DFT results

Sn2PbTe3 in P6322 was studied in DFT (LDA), where its unit cell volume (12 atoms) equals 379.5 Å³.
Within DFT-PBEsol, TiN is found to have a unit-cell volume of 74.64 Å³, a number of atoms in the cell of 8 and a volume per atom of 9.331 Å³.
Mn2CoSi in I-4m2 was studied in DFT (r2SCAN), where its volume of the conventional unit cell equals 92.80 Å³ and its number of atoms in the cell equals 8.
W5Si3-type Cr5Si3 was studied in HSE06+D3, where its volume of the conventional unit cell equals 408.6 Å³ and its number of formula units Z equals 4.
Within r2SCAN+D4, P4Br3Cl11 in R3 is found to have a volume of the conventional unit cell (hexagonal axes) of 1639 Å³ and a number of formula units Z of 3.
LiAsO3 in R3c was studied in DFT (r2SCAN), where its volume of the conventional unit cell (hexagonal axes) equals 255.3 Å³, its number of atoms in the cell equals 30 and its volume per atom equals 8.510 Å³.
HgBe3S2Se2 in P3m1 was studied in SevenNet-0 (machine-learned potential), where its volume of the unit cell equals 150.2 Å³ and its number of formula units Z equals 1.
KSbS3 in C2/c was studied in r2SCAN+rVV10, where its volume of the unit cell equals 1191 Å³ and its number of formula units Z equals 8.